Crystal  Space group  Method  Result
cubic YSrB₁₂  Fm3̄m, cubic  DFT-r2SCAN  unscreened plasma energy of free electrons 4.09 eV; lowest plasmon 1.56 eV; interband onset 0.42 eV; width of clear window above plasmon 0.64 eV; sunlight absorbed by an opaque piece 60 %; daylight through a 10 nm film 79 %
monoclinic Mo₃Ta₅  C2/m, monoclinic  DFT-r2SCAN  unscreened plasma energy of free electrons 5.81 eV; least unscreened plasma energy over polarisations 4.92 eV; lowest plasmon 10.34 eV; plasmonic quality −ε1/ε2 at 633 nm 0.04; sunlight absorbed by an opaque piece 36 %; daylight through a 10 nm film 20 %
monoclinic Y₃Te₂Se  C2/m, monoclinic  r2SCAN+rVV10  unscreened plasma energy of free electrons 2.80 eV; least unscreened plasma energy over polarisations 1.95 eV; lowest plasmon 16.06 eV; plasmonic quality −ε1/ε2 at 633 nm 0.69; sunlight absorbed by an opaque piece 47 %; daylight through a 10 nm film 64 %
tetragonal Ga₃AuPd₄Sr₂  P4̄m2, tetragonal  DFT-r2SCAN  unscreened plasma energy of free electrons 4.68 eV; least unscreened plasma energy over polarisations 3.37 eV; lowest plasmon 11.44 eV; plasmonic quality −ε1/ε2 at 633 nm 0.90; sunlight absorbed by an opaque piece 32 %; daylight through a 10 nm film 40 %
orthorhombic Zn₃Sr  Cmcm, orthorhombic  DFT-r2SCAN  unscreened plasma energy of free electrons 4.81 eV; least unscreened plasma energy over polarisations 3.47 eV; lowest plasmon 10.46 eV; plasmonic quality −ε1/ε2 at 633 nm 0.39; sunlight absorbed by an opaque piece 37 %; daylight through a 10 nm film 31 %
tetragonal Al₆AuSr  P4/mmm, tetragonal  DFT-r2SCAN  unscreened plasma energy of free electrons 4.37 eV; least unscreened plasma energy over polarisations 3.96 eV; lowest plasmon 13.14 eV; sunlight absorbed by an opaque piece 42 %; daylight through a 10 nm film 16 %; width of hyperbolic range 0.00 eV
tetragonal GaAg₆Mg  P4/mmm, tetragonal  DFT-r2SCAN  unscreened plasma energy of free electrons 7.42 eV; least unscreened plasma energy over polarisations 7.32 eV; plasmonic quality −ε1/ε2 at 633 nm 2.1; sunlight absorbed by an opaque piece 17 %; daylight through a 10 nm film 37 %; width of hyperbolic range 0.00 eV
PtZn2Ga  P63/mmc  DFT-r2SCAN  unscreened plasma energy of free electrons 6.35 eV; least unscreened plasma energy over polarisations 4.18 eV; lowest plasmon 15.26 eV; sunlight absorbed by an opaque piece 41 %; daylight through a 10 nm film 27 %; width of hyperbolic range 0.18 eV
cubic PdFe₄Zr  F4̄3m, cubic  DFT-r2SCAN  unscreened plasma energy of free electrons 3.06 eV; lowest plasmon 14.69 eV; plasmonic quality −ε1/ε2 at 633 nm 0.19; sunlight absorbed by an opaque piece 38 %; daylight through a 10 nm film 19 %; mean interband ε2 from 800 to 2500 nm 50
Sr2RhCu3Ge4  P-4m2  DFT-r2SCAN  unscreened plasma energy of free electrons 5.01 eV; least unscreened plasma energy over polarisations 2.14 eV; lowest plasmon 13.86 eV; plasmonic quality −ε1/ε2 at 633 nm 0.83; sunlight absorbed by an opaque piece 35 %; daylight through a 10 nm film 42 %
hexagonal ZrHfCTe  P6₃mc, hexagonal  DFT-r2SCAN  unscreened plasma energy of free electrons 3.38 eV; least unscreened plasma energy over polarisations 2.98 eV; lowest plasmon 19.03 eV; sunlight absorbed by an opaque piece 50 %; daylight through a 10 nm film 39 %; width of hyperbolic range 0.00 eV
orthorhombic GaRu₂CaC  Cmcm, orthorhombic  DFT-r2SCAN  unscreened plasma energy of free electrons 3.23 eV; least unscreened plasma energy over polarisations 2.14 eV; lowest plasmon 13.21 eV; plasmonic quality −ε1/ε2 at 633 nm 0.22; sunlight absorbed by an opaque piece 41 %; daylight through a 10 nm film 29 %